DFT results

Cu$_3$NbS$_2$Se$_2$ in No. 35 was studied in r²SCAN with spin–orbit coupling, where its undoped electrical conductivity over relaxation time along the a axis at 900 K equals 0.00055 ×10¹⁸ per Ω m s, its undoped conductivity σ along lattice vector b divided by scattering time τ at 900 K equals 0.00051 ×10¹⁸ per Ω m s and its intrinsic electrical conductivity in the c direction divided by the relaxation time at 900 K equals 0.00050 ×10¹⁸ per Ω m s.

Within r²SCAN, the Os-Al compound OsAl$_2$ in No. 62 is found to have a density of states within about 0.4 eV of the Fermi energy of 0.327 states/eV per atom.

Within r²SCAN, W5Mo6Cr in Immm is found to have a calculated band-gap energy of 0.00 eV.

the Ti-V-Ru compound TiV$_5$Ru$_6$ in No. 71 was studied in r²SCAN, where its theoretical density equals 9.26 g/cm^3.

Electrons in Y2Cu2O2SeS in P4mm was studied in HSE06 with spin–orbit coupling, where its peak thermoelectric power factor per relaxation time at 600 K for a thermopower magnitude of 100 μV/K or more equals 6.7 ×10¹⁰ W/(m K² s) and its peak thermoelectric power factor per relaxation time at 900 K for a thermopower magnitude of 100 μV/K or more equals 16 ×10¹⁰ W/(m K² s).

B2 Cu1 Ru5 Ta2 in P4/mbm was studied in r²SCAN, where its mean net atomic charge of Ta from Bader analysis equals 1.49 e, its mean net atomic charge of Ru from Bader analysis equals -0.48 e, its mean net atomic charge of Cu from Bader analysis equals -0.02 e and its mean net atomic charge of B from Bader analysis equals -0.29 e.

cesium copper chromium sulfide (Cs$_2$CuCrS$_4$) in No. 15 was studied in r²SCAN+rVV10, where its E$_{hull}$ equals 7 meV per atom, its cohesive energy (E$_{coh}$) equals 3.74 eV atom⁻¹ and its theoretical density equals 3.83 g/cm^3.

La3RuPd2 in P4/mmm was studied in r²SCAN, where its La 5d PDOS at E$_F$ (states/eV/La atom) equals 0.50, its La 4f PDOS at E$_F$ (states/eV/La atom) equals 0.056, its Ru 4d PDOS at E$_F$ (states/eV/Ru atom) equals 0.41 and its Pd 4d PDOS at E$_F$ (states/eV/Pd atom) equals 0.11.

the Sr-Ni-Pt-Sn compound Sr$_2$NiPt$_4$Sn$_3$ in No. 115 was studied in HSE, where its calculated band-gap energy equals 0.00 eV.

Within GGA-PBEsol, the Ta-Al-Co-Cu compound TaAlCo$_3$Cu in No. 160 is found to have a total magnetic moment per atom of 0.24 μB per atom.

Within r²SCAN, the (V$_\text{O}$ + In$_\text{Sn}$) complex in alpha-OSn is found to have a metastable (+/0) defect level above the top of the valence band of 0.32 eV and a metastable (0/-) defect level above the top of the valence band of 0.28 eV.

Within r²SCAN+rVV10, Cs$_4$S$_6$SiTc in No. 1 is found to have a ΔE to next VB (same spin) of 0.16 eV.